orthorhombic RuCuO$_{4}$ (Pnc2) by r2SCAN+DMFT at 600 K, paramagnetic → mass enhancement by DMFT 1.37, electronic heat capacity coefficient γ by DMFT, per formula unit 9.0 mJ/(mol K²), largest instantaneous local moment along one axis by DMFT 1.77 μB, paramagnet's largest lasting local moment along one axis by DMFT 0.40 μB, paramagnet's gap by DMFT 0.0 eV